Computed values

Crystal & Symmetry & Theory & Result \\
\hline
Ni2BeSi2 & P-3m1 & DFT-r2SCAN & minimum plasma frequency over all directions 5.22 eV; ω$_{p}$ (maximum over directions) 5.38 eV; √⟨v_F²⟩ 7.46 10⁵ m/s; bulk resistivity times mean free path, ρ$_{0λ}$ 13.5 10⁻¹⁶ Ω m²; minimum ρλ over the transport axes 12.5 10⁻¹⁶ Ω m²; ρλ along the worst axis 14.1 10⁻¹⁶ Ω m² \\
Ba$_{2}$InPaO$_{6}$ & #225 & DFT-r2SCAN & electronic dielectric permittivity ε$_{el}$ (r2SCAN meta-GGA) 4.16 \\